terbium tin germanide TbSnGe (Cmcm, no. 63)
functional: r²SCAN
plasma energy: 5.3 eV
root mean square Fermi speed: 0.78 ×10⁶ m/s
states of both spins at Fermi level: 0.41 per eV per atom
electron phonon coupling lambda: 0.48
transport electron phonon coupling: 0.47
phonon energy below which half of the transport coupling lies: 13 meV

YAuSn intermetallic (P6_3mc, no. 186)
functional: r²SCAN
plasma energy: 1.5 eV
root mean square Fermi speed: 0.41 ×10⁶ m/s
coupling weighted logarithmic mean phonon energy: 10 meV
coupling weighted root mean square phonon energy: 13 meV
lambda times mean square phonon energy: 18 meV²
phonon energy below which half of lambda lies: 9.6 meV

manganese palladium arsenide MnPdAs (P-62m, no. 189)
functional: PBEsol
plasma energy (carriers by spin, majority): 3.3 eV
states at Fermi level (carriers by spin, majority): 0.23 per eV per atom
electron phonon coupling lambda (carriers by spin, majority): 0.69
transport electron phonon coupling (carriers by spin, majority): 0.75
plasma energy (carriers by spin, minority): 1.3 eV
states at Fermi level (carriers by spin, minority): 0.23 per eV per atom

TaB2 (I41/amd)
functional: r²SCAN
plasma energy (a): 9.1 eV
plasma energy (c): 8.5 eV

ZrTi3N4 (Cmmm)
functional: r²SCAN
plasma energy (a): 7.3 eV
plasma energy (b): 7.2 eV
plasma energy (c): 7.1 eV

D019 WIr3 (P63/mmc)
functional: PBEsol+SOC
plasma energy (a): 4.4 eV
plasma energy (c): 4.8 eV

SmCuIn intermetallic (P-62m, no. 189)
functional: r²SCAN
plasma energy (a): 2.5 eV
plasma energy (c): 4.8 eV

ordered Hf0.5Ti0.5N (R-3m, no. 166)
functional: r²SCAN
plasma energy: 7.1 eV
root mean square Fermi speed: 0.72 ×10⁶ m/s
coupling weighted logarithmic mean phonon energy: 27 meV
coupling weighted root mean square phonon energy: 37 meV
lambda times mean square phonon energy: 1100 meV²
phonon energy below which half of lambda lies: 25 meV

YNiGa4 (Cmcm)
functional: r²SCAN
plasma energy: 4.8 eV
root mean square Fermi speed: 0.69 ×10⁶ m/s
states of both spins at Fermi level: 0.31 per eV per atom
electron phonon coupling lambda: 0.45
transport electron phonon coupling: 0.47
phonon energy below which half of the transport coupling lies: 13 meV

Hf2V3Ir intermetallic (R-3m, no. 166)
functional: r²SCAN
plasma energy: 3.1 eV
root mean square Fermi speed: 0.40 ×10⁶ m/s
coupling weighted logarithmic mean phonon energy: 23 meV
coupling weighted root mean square phonon energy: 26 meV
lambda times mean square phonon energy: 110 meV²
phonon energy below which half of lambda lies: 28 meV

TiAs2 (Pnnm)
functional: r²SCAN
plasma energy: 1.7 eV
root mean square Fermi speed: 0.35 ×10⁶ m/s
coupling weighted logarithmic mean phonon energy: 20 meV
coupling weighted root mean square phonon energy: 24 meV
lambda times mean square phonon energy: 110 meV²
phonon energy below which half of lambda lies: 20 meV

CrB-type CoTh
functional: r²SCAN
plasma energy: 5.4 eV
root mean square Fermi speed: 0.59 ×10⁶ m/s
states of both spins at Fermi level: 0.67 per eV per atom
electron phonon coupling lambda: 0.47
transport electron phonon coupling: 0.47
phonon energy below which half of the transport coupling lies: 10 meV

ZrPd2Pt5 intermetallic (I4/mmm, no. 139)
functional: PBEsol+SOC
plasma energy (a): 3.6 eV
plasma energy (c): 1.8 eV

gadolinium ruthenium silicide GdRu2Si2 (I4/mmm, no. 139)
functional: PBEsol
plasma energy (carriers by spin, majority): 3.6 eV
states at Fermi level (carriers by spin, majority): 0.22 per eV per atom
electron phonon coupling lambda (carriers by spin, majority): 0.28
transport electron phonon coupling (carriers by spin, majority): 0.30
plasma energy (carriers by spin, minority): 2.9 eV
states at Fermi level (carriers by spin, minority): 0.26 per eV per atom

Ca3Pd intermetallic (Pnma, no. 62)
functional: r²SCAN
plasma energy: 2.7 eV
root mean square Fermi speed: 0.40 ×10⁶ m/s
states of both spins at Fermi level: 0.54 per eV per atom
electron phonon coupling lambda: 0.15
transport electron phonon coupling: 0.15
phonon energy below which half of the transport coupling lies: 8.9 meV

HfSb (P213)
functional: r²SCAN
plasma energy: 4.1 eV
root mean square Fermi speed: 0.60 ×10⁶ m/s
states of both spins at Fermi level: 0.40 per eV per atom
electron phonon coupling lambda: 0.31
transport electron phonon coupling: 0.31
phonon energy below which half of the transport coupling lies: 14 meV